When CuAl₃Se₅ (space group P1) is calculated with r²SCAN (remark: signs depend on the cell's orientation), the piezoelectric polarisation per unit strain, e31 is -0.03 C m⁻², the piezoelectric polarisation per unit strain, e32 is -0.05 C m⁻², the piezoelectric polarisation per unit strain, e33 is -0.04 C m⁻², the piezoelectric polarisation per unit strain, e34 is -0.01 C m⁻², the piezoelectric polarisation per unit strain, e35 is 0.07 C m⁻² and the piezoelectric polarisation per unit strain, e36 is -0.05 C m⁻².